Q: What does DFT-r2SCAN give for GaInOSc4 (Cmcm)?
A: The partial DOS of Sc 3d states at E_F per eV and Sc atom is 0.28, the partial DOS of In 5s states at E_F per eV and In atom is 0.007, the partial DOS of In 5p states at E_F per eV and In atom is 0.068, the partial DOS of Ga 4s states at E_F per eV and Ga atom is 0.006, the partial DOS of Ga 4p states at E_F per eV and Ga atom is 0.068 and the partial DOS of O 2p states at E_F per eV and O atom is 0.008.

Task: estimate the DFT-r2SCAN result for Co5P2Sc (Immm).
Answer: partial DOS of Sc 3d states at E_F per eV and Sc atom 0.35, partial DOS of Co 3d states at E_F per eV and Co atom 0.67 and partial DOS of P 3p states at E_F per eV and P atom 0.13

Task: estimate the DFT-r2SCAN result for AsCNTi3 (P-3m1).
Answer: partial DOS of Ti 3d states at E_F per eV and Ti atom 0.40, partial DOS of C 2p states at E_F per eV and C atom 0.031, partial DOS of As 4s states at E_F per eV and As atom 0.006, partial DOS of As 4p states at E_F per eV and As atom 0.11 and partial DOS of N 2p states at E_F per eV and N atom 0.040

Q: What does r2SCAN+rVV10 give for Sb5Sn4Zn (R3m)?
A: The partial DOS of Zn 3d states at E_F per eV and Zn atom is 0.009, the partial DOS of Sn 5s states at E_F per eV and Sn atom is 0.10, the partial DOS of Sn 5p states at E_F per eV and Sn atom is 0.18, the partial DOS of Sb 5s states at E_F per eV and Sb atom is 0.040 and the partial DOS of Sb 5p states at E_F per eV and Sb atom is 0.24.

Q: What does DFT-r2SCAN give for La3ZnIn2 (P4/mmm)?
A: The partial DOS of La 5d states at E_F per eV and La atom is 0.91, the partial DOS of La 4f states at E_F per eV and La atom is 0.087, the partial DOS of Zn 3d states at E_F per eV and Zn atom is 0.013, the partial DOS of In 5s states at E_F per eV and In atom is 0.033 and the partial DOS of In 5p states at E_F per eV and In atom is 0.42.

Task: estimate the DFT-r2SCAN result for NbPV (Pnma).
Answer: partial DOS of Nb 4d states at E_F per eV and Nb atom 0.66, partial DOS of V 3d states at E_F per eV and V atom 0.97 and partial DOS of P 3p states at E_F per eV and P atom 0.076

Q: What does r2SCAN+rVV10 give for Ba4Bi5As2 (P2/m)?
A: The partial DOS of Ba 5d states at E_F per eV and Ba atom is 0.18, the partial DOS of Bi 6s states at E_F per eV and Bi atom is 0.024, the partial DOS of Bi 6p states at E_F per eV and Bi atom is 0.51, the partial DOS of As 4s states at E_F per eV and As atom is 0.035 and the partial DOS of As 4p states at E_F per eV and As atom is 0.25.

Q: What does r2SCAN+rVV10 give for Se8Ta3V (R-3m)?
A: The partial DOS of Ta 5d states at E_F per eV and Ta atom is 0.63, the partial DOS of V 3d states at E_F per eV and V atom is 0.89 and the partial DOS of Se 4p states at E_F per eV and Se atom is 0.15.

Task: estimate the DFT-r2SCAN result for CuPt14Ti (P4/mmm).
Answer: partial DOS of Ti 3d states at E_F per eV and Ti atom 0.63, partial DOS of Pt 5d states at E_F per eV and Pt atom 1.12 and partial DOS of Cu 3d states at E_F per eV and Cu atom 0.33

Task: estimate the r2SCAN+rVV10 result for Br4Fr2Tl (I4/mmm).
Answer: partial DOS of Tl 6s states at E_F per eV and Tl atom 0.33, partial DOS of Tl 6p states at E_F per eV and Tl atom 0.048 and partial DOS of Br 4p states at E_F per eV and Br atom 0.12

Task: estimate the DFT-r2SCAN result for CaPdCuP2 (I-4m2).
Answer: partial DOS of Ca 3d states at E_F per eV and Ca atom 0.12, partial DOS of Pd 4d states at E_F per eV and Pd atom 0.20, partial DOS of Cu 3d states at E_F per eV and Cu atom 0.088 and partial DOS of P 3p states at E_F per eV and P atom 0.24

Q: What does DFT-r2SCAN give for GaRh7 (Fm-3m)?
A: The partial DOS of Rh 4d states at E_F per eV and Rh atom is 0.96, the partial DOS of Ga 4s states at E_F per eV and Ga atom is 0.13 and the partial DOS of Ga 4p states at E_F per eV and Ga atom is 0.10.

Task: estimate the DFT-r2SCAN result for Sr8NiMn2N8 (C2/m).
Answer: partial DOS of Sr 4d states at E_F per eV and Sr atom 0.058, partial DOS of Ni 3d states at E_F per eV and Ni atom 0.73, partial DOS of Mn 3d states at E_F per eV and Mn atom 0.67 and partial DOS of N 2p states at E_F per eV and N atom 0.24

Task: estimate the DFT-r2SCAN result for CuInY (P-62m).
Answer: partial DOS of Y 4d states at E_F per eV and Y atom 0.58, partial DOS of Cu 3d states at E_F per eV and Cu atom 0.060, partial DOS of In 5s states at E_F per eV and In atom 0.019 and partial DOS of In 5p states at E_F per eV and In atom 0.27

Q: What does DFT-r2SCAN give for AgAu5Zn6 (Cmmm)?
A: The partial DOS of Ag 4d states at E_F per eV and Ag atom is 0.032, the partial DOS of Au 5d states at E_F per eV and Au atom is 0.052 and the partial DOS of Zn 3d states at E_F per eV and Zn atom is 0.005.

Task: estimate the DFT-r2SCAN result for LaZn7 (Immm).
Answer: partial DOS of La 5d states at E_F per eV and La atom 0.84, partial DOS of La 4f states at E_F per eV and La atom 0.11 and partial DOS of Zn 3d states at E_F per eV and Zn atom 0.006

Q: What does DFT-r2SCAN give for Sc5MgZn3 (P63/mcm)?
A: The partial DOS of Sc 3d states at E_F per eV and Sc atom is 1.32 and the partial DOS of Zn 3d states at E_F per eV and Zn atom is 0.017.

Q: What does DFT-r2SCAN give for Mg2InN (R-3m)?
A: The partial DOS of In 5s states at E_F per eV and In atom is 0.082, the partial DOS of In 5p states at E_F per eV and In atom is 0.59 and the partial DOS of N 2p states at E_F per eV and N atom is 0.095.

Q: What does DFT-r2SCAN give for Pd4Pt4Ta (I4/mmm)?
A: The partial DOS of Ta 5d states at E_F per eV and Ta atom is 0.25, the partial DOS of Pd 4d states at E_F per eV and Pd atom is 0.91 and the partial DOS of Pt 5d states at E_F per eV and Pt atom is 0.95.

Q: What does DFT-r2SCAN give for Ag4In6Sr (P-6m2)?
A: The partial DOS of Sr 4d states at E_F per eV and Sr atom is 0.38, the partial DOS of Ag 4d states at E_F per eV and Ag atom is 0.053, the partial DOS of In 5s states at E_F per eV and In atom is 0.13 and the partial DOS of In 5p states at E_F per eV and In atom is 0.38.

Q: What does DFT-r2SCAN give for ErNiGa (Pnma)?
A: The partial DOS of Er 5d states at E_F per eV and Er atom is 0.54, the partial DOS of Ni 3d states at E_F per eV and Ni atom is 0.40, the partial DOS of Ga 4s states at E_F per eV and Ga atom is 0.034 and the partial DOS of Ga 4p states at E_F per eV and Ga atom is 0.53.

Task: estimate the DFT-r2SCAN result for CCrY2Zn (P4/mmm).
Answer: partial DOS of Y 4d states at E_F per eV and Y atom 0.42, partial DOS of Cr 3d states at E_F per eV and Cr atom 0.28, partial DOS of Zn 3d states at E_F per eV and Zn atom 0.008 and partial DOS of C 2p states at E_F per eV and C atom 0.060

Q: What does DFT-r2SCAN give for Ga2Ru2Zn (P4/mbm)?
A: The partial DOS of Ru 4d states at E_F per eV and Ru atom is 0.24, the partial DOS of Zn 3d states at E_F per eV and Zn atom is 0.007, the partial DOS of Ga 4s states at E_F per eV and Ga atom is 0.002 and the partial DOS of Ga 4p states at E_F per eV and Ga atom is 0.030.

Task: estimate the DFT-r2SCAN result for PdRhTiZn (I-4m2).
Answer: partial DOS of Ti 3d states at E_F per eV and Ti atom 0.72, partial DOS of Rh 4d states at E_F per eV and Rh atom 0.20, partial DOS of Pd 4d states at E_F per eV and Pd atom 0.11 and partial DOS of Zn 3d states at E_F per eV and Zn atom 0.008

Q: What does DFT-r2SCAN give for N2OZr6 (Pnnm)?
A: The partial DOS of Zr 4d states at E_F per eV and Zr atom is 0.86, the partial DOS of O 2p states at E_F per eV and O atom is 0.10 and the partial DOS of N 2p states at E_F per eV and N atom is 0.13.

Task: estimate the DFT-r2SCAN result for Ag4AlSn (P4/mmm).
Answer: partial DOS of Ag 4d states at E_F per eV and Ag atom 0.034, partial DOS of Al 3p states at E_F per eV and Al atom 0.25, partial DOS of Sn 5s states at E_F per eV and Sn atom 0.091 and partial DOS of Sn 5p states at E_F per eV and Sn atom 0.40

Task: estimate the DFT-r2SCAN result for Ni3Pt (I4/mmm).
Answer: partial DOS of Ni 3d states at E_F per eV and Ni atom 1.38 and partial DOS of Pt 5d states at E_F per eV and Pt atom 0.48

Q: What does DFT-r2SCAN give for IrZnGa4 (I4/mcm)?
A: The partial DOS of Ir 5d states at E_F per eV and Ir atom is 0.41, the partial DOS of Zn 3d states at E_F per eV and Zn atom is 0.021, the partial DOS of Ga 4s states at E_F per eV and Ga atom is 0.092 and the partial DOS of Ga 4p states at E_F per eV and Ga atom is 0.35.

Task: estimate the r2SCAN+rVV10 result for AgCsPaTe4 (P21/m).
Answer: partial DOS of Ag 4d states at E_F per eV and Ag atom 0.016, partial DOS of Pa 6d states at E_F per eV and Pa atom 0.050, partial DOS of Pa 5f states at E_F per eV and Pa atom 0.91, partial DOS of Te 5s states at E_F per eV and Te atom 0.004 and partial DOS of Te 5p states at E_F per eV and Te atom 0.077

Task: estimate the DFT-r2SCAN result for CuMg2Ni2Sc5 (P4/mbm).
Answer: partial DOS of Sc 3d states at E_F per eV and Sc atom 0.80, partial DOS of Ni 3d states at E_F per eV and Ni atom 0.14 and partial DOS of Cu 3d states at E_F per eV and Cu atom 0.062

Task: estimate the r2SCAN+U result for BiNiO6Sr2 (P21/c).
Answer: partial DOS of Sr 4d states at E_F per eV and Sr atom 0.001, partial DOS of Bi 6s states at E_F per eV and Bi atom 0.006, partial DOS of Bi 6p states at E_F per eV and Bi atom 0.002, partial DOS of Ni 3d states at E_F per eV and Ni atom 0.049 and partial DOS of O 2p states at E_F per eV and O atom 0.026

Q: What does DFT-r2SCAN give for BaPd2Si2 (C2/c)?
A: The partial DOS of Ba 5d states at E_F per eV and Ba atom is 0.44, the partial DOS of Pd 4d states at E_F per eV and Pd atom is 0.17 and the partial DOS of Si 3p states at E_F per eV and Si atom is 0.36.